orthorhombic copper cadmium germanium selenide
functional: DFT (r2SCAN)
principal component of the electric field gradient at the germanium site: 0.58 ×10²¹ V/m²
asymmetry parameter η of the Ge EFG tensor: 0.44
Ge quadrupolar coupling constant C$_Q$ (absolute value): 2.74 MHz
Ge NQR frequency ν$_{NQR}$ (highest line): 0.450 MHz